Computed values

1. tetragonal VCoGa2 (P4/mmm): DFT-r2SCAN energy above hull 113 meV/atom, cohesive energy 3.96 eV/atom, states at Fermi level 0.41 per eV per atom, unenhanced Sommerfeld coefficient 3.92 mJ/(mol K²), density 8.11 g/cm³